{"formula": "BaY₂S₄", "sg": "Pnma, #62", "case": "at 600 kelvin", "xc": "r2SCAN+rVV10", "median phonon MFP for thermal transport [nm]": 20, "v_median of heat-carrying phonons [km s⁻¹]": 2.5, "median phonon scattering time for heat-carrying modes [ps]": 7.1}
{"formula": "Ba₃ZnIrO₆", "sg": "C2/c, #15", "case": "at 300 kelvin", "xc": "r²SCAN", "median phonon MFP for thermal transport [nm]": 25, "v_median of heat-carrying phonons [km s⁻¹]": 2.5, "median phonon scattering time for heat-carrying modes [ps]": 8.7}